Computed values

[DFT-r2SCAN] Cd2Ge3O8 (space group C2/m, no. 12): mean distance from the Cd site to its 5 nearest neighbours = 2.303 Å